Computed values

Within r2SCAN+U, Mg7Ni2Mn7O16 (P-42m) is found to have a shear elastic modulus of 96 GPa and an elastic modulus (E) of 241 GPa.

Within r²SCAN, Al8SnO14 (Pmc21) is found to have a shear elastic modulus of 62 GPa and an elastic modulus (E) of 162 GPa.

Sr6V9O2S22 (P-1) was studied in r²SCAN, where its shear elastic modulus equals 21.8 GPa, its elastic modulus (E) equals 57.3 GPa, its transverse contraction ratio equals 0.31, its calculated density equals 3.55 g cm⁻³, its incompressibility K equals 50.7 GPa and its universal anisotropy equals 2.2.

scandium tellurate (Sc2TeO6) (P42/mnm) was studied in r²SCAN, where its shear elastic modulus equals 96 GPa and its elastic modulus (E) equals 247 GPa.

Sc2O2Te (P63/mmc) was studied in r2SCAN+rVV10, where its shear elastic modulus equals 64 GPa and its elastic modulus (E) equals 164 GPa.

Within r²SCAN, Er5Pd2Te (I4/mcm) is found to have a shear elastic modulus of 23 GPa and an elastic modulus (E) of 61 GPa.

Within r²SCAN, GaF2 (C2/c) is found to have a shear elastic modulus of 26.9 GPa, an elastic modulus (E) of 65.8 GPa, a transverse contraction ratio of 0.22, a calculated density of 4.47 g cm⁻³, an incompressibility K of 39.5 GPa and a universal anisotropy of 1.1.

SrAs2S4 (P1) was studied in r2SCAN+rVV10, where its shear elastic modulus equals 9.8 GPa, its elastic modulus (E) equals 26.1 GPa, its transverse contraction ratio equals 0.33, its calculated density equals 3.41 g cm⁻³, its incompressibility K equals 24.5 GPa and its universal anisotropy equals 5.4.

YbCu4Ag (F-43m) was studied in r²SCAN, where its shear elastic modulus equals 40.1 GPa, its elastic modulus (E) equals 107 GPa, its transverse contraction ratio equals 0.34, its calculated density equals 10.1 g cm⁻³, its incompressibility K equals 110 GPa and its universal anisotropy equals 0.00.

orthorhombic perovskite NdVO3 was studied in r2SCAN+U+rVV10, where its shear elastic modulus equals 89 GPa and its elastic modulus (E) equals 231 GPa.

Within r²SCAN, rubidium metatitanate (Rb2TiO3) (Cmcm) is found to have a shear elastic modulus of 15 GPa and an elastic modulus (E) of 41 GPa.

calcium selenite (CaSeO3) (P21/c) was studied in r2SCAN+rVV10, where its shear elastic modulus equals 15.3 GPa, its elastic modulus (E) equals 39.2 GPa, its transverse contraction ratio equals 0.28, its calculated density equals 3.42 g cm⁻³, its incompressibility K equals 23.1 GPa and its universal anisotropy equals 2.5.